tetragonal indium zirconium bromide In₂ZrBr₆ (P4/mnc) was studied in r²SCAN, where its magnetic moment equals 0.00 μB per formula unit.
trigonal CsTaP₂O₈ (P3̄) was studied in r2SCAN+rVV10, where its total magnetic moment equals 0.00 μB/formula unit.
trigonal Zr₂₄O₇N₂₀ (P3̄1m) was studied in r²SCAN, where its net magnetic moment equals 0.00 μB/formula unit.
Within GGA-PBE, cubic beryllium fluoride (BeF₂) (I4₁32) is found to have a magnetic moment of 0.00 μB per formula unit.
Within r2SCAN+U, Fe8Ti3O18 (Cm) is found to have a magnetic moment of 0.00 μB per formula unit.
Within r²SCAN, trigonal vanadium zinc gallium nitride V₂ZnGaN (P3m1) is found to have a magnetic moment of 0.00 μB per formula unit.
trigonal calcium yttrium telluride CaY₂Te₃ (P3̄m1) was studied in r2SCAN+rVV10, where its net moment equals 0.00 μB/formula unit.
hexagonal RbHgCO₃F (P6̄) was studied in r²SCAN, where its total spin moment equals 0.00 μB/formula unit.